Simulation summary

Crystal, Symmetry, Method, E(VB) − E(VB−1) [eV]
Sr2MgBi2, Cmc2_1, r²SCAN+rVV10, 0.01
Y2MoO6, C2/c, r2SCAN, 0.28
Ca3C3Br2, Cmcm, r2SCAN, 0.00
Rb5KF6, C2/m, r2SCAN, 0.00